{"formula": "Ga1 Pd1 Sr1", "sg": "Pnma", "xc": "r²SCAN", "average atomic basin volume of strontium from Bader analysis [Å3]": 19.0, "average atomic basin volume of palladium from Bader analysis [Å3]": 26.6, "average atomic basin volume of gallium from Bader analysis [Å3]": 21.3}